DFT results

We ran HSE06+SOC on electrons in ZnMg2Te3 (space group Cc) and found that its Seebeck coefficient α for a doping density of 1e+18/cm³ at 900 K is -436 uV/K, its Seebeck coefficient α for a doping density of 1e+19/cm³ at 900 K is -251 uV/K and its Seebeck coefficient α for a doping density of 1e+20/cm³ at 900 K is -149 uV/K.